When CsScCrCl6 in C2, No. 5 is calculated with r2SCAN+U+rVV10, the shortest Cr–Cl distance is 2.39 Å, the shortest Sc–Cl distance is 2.43 Å and the shortest Cs–Cl distance is 3.41 Å.

We ran r2SCAN on CrNi12Sb3 in P4/mmm and found that its saturation magnetization is 0.23 T and its spin polarization ratio at the Fermi level is 40 %.

When BiVO4 (bismuth orthovanadate) in Cmcm, No. 63 is calculated with r2SCAN, the single-crystal elastic constant C44 is 35.2 GPa, the single-crystal elastic constant C55 is 48.8 GPa and the single-crystal elastic constant C66 is 14.6 GPa.

When HfTaZn2 in P4/mmm, No. 123 is calculated with PET-OMat-S (machine-learned potential), the volume is 17.1 Å^3/atom.